Calculated properties

When anti-CdI2-type Ti2O (P-3m1) is calculated with mBEEF, the conventional cell volume (3 atoms) is 36.47 Å³.

When PdHfO4 (#29) is calculated with DFT (r2SCAN), the conventional cell volume is 812.9 Å³, the number of formula units Z is 12 and the volume per atom is 11.29 Å³.

We ran DFT-PBEsol on CoCuSn2 (#164) and found that its conventional cell volume (4 atoms) is 69.09 Å³.

When K2Na2OI2 (#139) is calculated with DFT-PBE, the conventional cell volume (14 atoms) is 453.2 Å³.

We ran r2SCAN+rVV10 on LaI3 (#63) and found that its conventional cell volume (16 atoms) is 625.0 Å³.

We ran PET-OMat-S+D3(BJ) (machine-learned potential) on In2GaSe3 (#8) and found that its conventional cell volume is 667.8 Å³ and its number of formula units Z is 4.

We ran DFT (r2SCAN) on TiO3 (#194) and found that its conventional cell volume is 111.1 Å³ and its number of atoms in the cell is 8.

We ran BLYP on tetragonal LaOF and found that its conventional cell volume is 101.6 Å³ and its number of formula units Z is 2.

We ran DFT-PBEsol on CdZnO2 (Cmmm) and found that its conventional cell volume is 231.1 Å³, its number of formula units Z is 4 and its volume per atom is 14.44 Å³.

We ran DFT-PBEsol on ordered Hf0.5Ti2.5Ge2 (#83) and found that its conventional cell volume is 160.8 Å³ and its number of atoms in the cell is 10.

When CsAg3Se2 (#164) is calculated with DFT-PBEsol, the conventional cell volume (6 atoms) is 193.3 Å³.

We ran revPBE+D3 on Li2CO3 (P63/m) and found that its conventional cell volume (12 atoms) is 107.9 Å³ and its volume per atom is 8.995 Å³.

We ran PET-OMat-S (machine-learned potential) on Tl2Cu6SeS3 (#8) and found that its conventional cell volume (24 atoms) is 450.6 Å³.

When SnGeBi2Sb2Se8 (#3) is calculated with MACE-MPA-0 (machine-learned potential), the conventional cell volume is 411.0 Å³ and the number of formula units Z is 1.

When CrF2 (P21/c) is calculated with optB86b-vdW, the conventional cell volume is 78.96 Å³ and the number of formula units Z is 2.

When Sr2InAl (#38) is calculated with DFT (r2SCAN), the conventional cell volume is 274.2 Å³ and the number of formula units Z is 2.